Computed values

compound & symmetry & system & theory & remark & conduction band minimum below the vacuum level [eV] \\
\hline
triclinic F3 Ge3 O4 P1(1-11) & #1 & outermost layer F (out of OF), subsurface O, from the bulk band edges & DFT (r2SCAN) & - & 2.9 \\
monoclinic Sc2 Te3(010) & #11 & 8.1 Å slab & MS1 & - & 4.2 \\
hexagonal S1 V1(11-20) & #194 & outermost layer S, subsurface V, from the bulk band edges & hybrid DFT (HSE06) & - & 3.0 \\
Pr3NbO7 & Cmcm & (001) surface, ending in Pr2O3 over 2 O, from the bulk band edges & DFT (r2SCAN) & 4f levels left out & 1.2 \\